Simulation summary

With r2SCAN, we obtain for PdCuBe (P4/mmm) a computed band gap E$_g$ of 0.00 eV.

With r2SCAN, we obtain for C15 Laves phase TaV$_2$ a net magnetic moment μ of 0.00 μB per atom.

With LDA, we obtain for an atomically thin sheet of GeTiO$_3$ (R$\bar{3}$) (2 layers) a cleavage energy of 0.28 J m-2.

With HSE06 defect energies with mass action, we obtain for niobium-doped MoSe$_2$ with a dopant concentration of 10^20.6 cm⁻³, grown at 1100 °C and anion share 0.7 a log10 p (cm^-3) of 20.60, a log₁₀(solubility/cm⁻³) of 20.94 and a supersaturation expressed as a chemical potential difference of -0.228 eV.

Calculations on LiVF$_3$ (P6$_3$22) with r2SCAN+U yield a volumetric mass density of 3.41 g/cm³ and a signed distance to the hull of all other phases (positive above) of 151 meV/atom.

Experimentally, LiCl (Fm-3m) has a band gap of 9.4 eV (rock salt, mostly low-temperature values). With PBEsol, we obtain for B1 lithium chloride a computed band gap E$_g$ of 6.33 eV.

Calculations on KBaGeSi3 (P21) (no spin) with r2SCAN yield a volumetric mass density of 3.61 g/cm³, an atomisation energy per atom of 3.67 eV per atom and an electronic density of states at the Fermi level N(E$_F$) of 0.50 per eV per atom.

With r2SCAN+rVV10, from the optical spectrum, we obtain for CaIr$_2$Si$_2$ (I4/mmm) a Drude plasma frequency of 4.59 eV.